Simulation summary

Calculations on TlCaSeBr in R3m with r2SCAN+rVV10 yield a unit cell volume (hexagonal axes, 12 atoms) of 370.1 Å³.

Calculations on Sn2C5Si in R3m with PW91 yield a unit cell volume (hexagonal axes) of 308.5 Å³ and a number of formula units Z of 3.

Calculations on LiSr<sub>2</sub>ScB<sub>4</sub>O<sub>10</sub> in P2<sub>1</sub>/c, No. 14 with DFT (r2SCAN) yield a unit cell volume of 800.6 Å³ and a number of formula units Z of 4.

With HSE06+D3(BJ), we obtain for Ge<sub>4</sub>SF<sub>6</sub> in R3, No. 146 a unit cell volume (hexagonal axes, Z = 3) of 597.4 Å³.

Calculations on Sr<sub>4</sub>Ca<sub>2</sub>SSe<sub>3</sub>Te<sub>2</sub> in C2/m, No. 12 with DFT (r2SCAN) yield a unit cell volume of 751.3 Å³ and a number of formula units Z of 2.

With DFT (r2SCAN), we obtain for FePd in P4/nmm a unit cell volume (4 atoms) of 54.92 Å³.

Calculations on Cs<sub>4</sub>Ag<sub>2</sub>CuAuTe<sub>4</sub> in Imm2, No. 44 with DFT (PBEsol) yield a unit cell volume of 838.7 Å³ and a number of formula units Z of 2.

Calculations on Mn<sub>6</sub>GaGe in P-6m2, No. 187 with hybrid DFT (HSE06) yield a unit cell volume of 132.6 Å³ and a number of formula units Z of 1.

Calculations on Tl<sub>2</sub>BaHgI<sub>6</sub> in P2<sub>1</sub>/m, No. 11 with r2SCAN+rVV10 yield a unit cell volume of 798.8 Å³ and a number of formula units Z of 2.

Calculations on W<sub>3</sub>Ti in Cmmm, No. 65 with DFT (PBEsol) yield a unit cell volume (Z = 2) of 125.5 Å³.

Calculations on Ca<sub>8</sub>PtAg<sub>2</sub> in C2/m, No. 12 with DFT (r2SCAN) yield a unit cell volume of 679.6 Å³ and a number of atoms in the cell of 22.

With SevenNet-0 (machine-learned potential), we obtain for Ru9Hg3B2C in P-3m1 (remark: doubtful: it relaxed to a cell whose proportions differ from the given one's by over 8%) a unit cell volume (15 atoms) of 213.0 Å³.

With DFT (PBEsol), we obtain for LiScTi<sub>2</sub>O<sub>6</sub> in Pmc2<sub>1</sub>, No. 26 a unit cell volume (20 atoms) of 201.7 Å³ and a volume per atom of 10.08 Å³.

With PET-OMat-S (machine-learned potential), we obtain for Sb<sub>2</sub>RuFeO<sub>6</sub> in C2/m, No. 12 a unit cell volume (20 atoms) of 265.7 Å³.

With r2SCAN+rVV10, we obtain for CsScH2As2O8 in P21/c a unit cell volume of 763.8 Å³, a number of atoms in the cell of 56 and a volume per atom of 13.64 Å³.

With DFT-LDA, we obtain for rock-salt InTe a unit cell volume of 227.7 Å³, a number of formula units Z of 4 and a volume per atom of 28.46 Å³.

With DFT (r2SCAN), we obtain for Sr<sub>2</sub>AuAl<sub>7</sub> in P-4m2, No. 115 a unit cell volume of 217.2 Å³ and a number of atoms in the cell of 10.

Calculations on Sc2SSeTe in R3m, #160 with PBE+D3(BJ) yield a unit cell volume (hexagonal axes, Z = 3) of 365.9 Å³.

With r2SCAN+rVV10, we obtain for AgInSnSe<sub>4</sub> in I-4, No. 82 a unit cell volume of 389.2 Å³, a number of formula units Z of 2 and a volume per atom of 27.80 Å³.

Calculations on Mg<sub>2</sub>CdZnO<sub>4</sub> in Pmm2, No. 25 with MACE-MPA-0 (machine-learned potential) yield a unit cell volume (8 atoms) of 86.80 Å³.

Calculations on TiGeO<sub>4</sub> in I-4m2, No. 119 with DFT (r2SCAN) yield a unit cell volume (12 atoms) of 131.8 Å³.

Calculations on NbWSiC<sub>3</sub> in P3m1, No. 156 with HISS+SOC yield a unit cell volume of 72.90 Å³, a number of formula units Z of 1 and a volume per atom of 12.15 Å³.

With DFT-LDA, we obtain for TaNbCo4B4 in Cmmm a unit cell volume (20 atoms) of 185.1 Å³.

Calculations on Hf<sub>2</sub>Zr<sub>3</sub>Ti<sub>2</sub>N<sub>7</sub> in C2/m, No. 12 with SevenNet-0 (machine-learned potential) yield a unit cell volume (28 atoms) of 318.9 Å³.